Computed values

Compound & Space group & Theory & Result \\
\hline
tetragonal Tl$_{2}$FeBrF$_{4}$ & P4/mmm, no. 123 & r²SCAN & electrons' least distance to the next band, among the states near their edge 0.15 eV; holes' least distance to the next band, among the states near their edge 0.00 eV \\
FeGeSe2 & Pmn21 & r²SCAN & electrons' least distance to the next band, among the states near their edge 0.00 eV; holes' least distance to the next band, among the states near their edge 0.57 eV \\
monoclinic RbPb$_{2}$Nb$_{3}$O$_{10}$ & Pc, no. 7 & r²SCAN & electrons' least distance to the next band, among the states near their edge 0.02 eV; holes' least distance to the next band, among the states near their edge 0.00 eV; distance from the electrons' edge to the other spin's 0.00 eV; distance from the holes' edge to the other spin's 0.00 eV \\
Lu2CCl2 & P3m1 & r²SCAN+rVV10 & electrons' least distance to the next band, among the states near their edge 2.95 eV; holes' least distance to the next band, among the states near their edge 0.00 eV; distance from the electrons' edge to the other spin's 0.00 eV; distance from the holes' edge to the other spin's 0.00 eV; mean electron mass within the layers 0.43 mₑ \\
RbCa2Nb3O10 & P4/mmm & r²SCAN & electrons' least distance to the next band, among the states near their edge 0.09 eV; holes' least distance to the next band, among the states near their edge 0.00 eV \\
tetragonal Bi$_{5}$O$_{4}$S$_{2}$Cl$_{3}$ & I4mm, no. 107 & r²SCAN+rVV10 & electrons' least distance to the next band, among the states near their edge 0.34 eV; holes' least distance to the next band, among the states near their edge 0.64 eV \\
SrCeO3 & Pnma & r²SCAN & electrons' least distance to the next band, among the states near their edge 0.00 eV; holes' least distance to the next band, among the states near their edge 0.00 eV; distance from the electrons' edge to the other spin's 0.00 eV; distance from the holes' edge to the other spin's 0.00 eV \\